Calculated properties

| crystal | symmetry | functional | result |
|---|---|---|---|
| HfTa2W3 | Cmm2 | HISS+SOC | cell volume V (12 atoms) 208.6 Å³ |
| Pt3CoGeSi3 | Pm | DFT-PBE | cell volume V (Z = 1) 118.0 Å³; volume per atom 14.75 Å³ |
| B2 HfRh | - | DFT (LDA) | cell volume V 32.99 Å³; number of formula units Z 1 |
| Ba4In5GaSi2 | Imm2 | DFT-HSE06 | cell volume V (24 atoms) 783.4 Å³ |
| AgCu2AuSn2 | I4mm | SevenNet-0 (machine-learned potential) | cell volume V 226.2 Å³; number of atoms in the cell 12 |
| sarcopside-type cobalt(II) phosphate | P21/c | r2SCAN+U | cell volume V (Z = 2) 290.9 Å³ |
| double perovskite Cs2NaMoCl6 | Fm-3m | DFT-PBE | cell volume V (Z = 4) 1189 Å³ |
| Pb2HgO2Cl2 | C2/m | SevenNet-l3i5 (machine-learned potential) | cell volume V 334.8 Å³; number of atoms in the cell 14; volume per atom 23.91 Å³ |
| α-quartz beryllium fluoride | - | r2SCAN+rVV10 | cell volume V 94.05 Å³; number of atoms in the cell 9; volume per atom 10.45 Å³ |
| zincblende tantalum mononitride | - | SevenNet-l3i5 (machine-learned potential) | cell volume V 108.0 Å³; number of formula units Z 4 |
| SrSn3 intermetallic | Pm-3m | PBE+D3(BJ) | cell volume V (4 atoms) 113.4 Å³ |
| C14H8ClNO2 | P212121 | DFT (LDA) | cell volume V 999.3 Å³; number of atoms in the cell 104; volume per atom 9.609 Å³ |